DFT results

formula, space group, functional, reflectance (450 nm) [%], reflectance (550 nm) [%], reflectance (633 nm) [%], reflectance (650 nm) [%]
Sc3AgC, Pm-3m, r²SCAN, 48, 50, 41, 39